DFT results

| formula | space group | theory | energy relative to the composition-weighted average of HgTe and ZnTe in their F-43m forms [meV per atom] |
|---|---|---|---|
| cubic Hg3ZnTe4 | #215 | RPBE | 4.552 |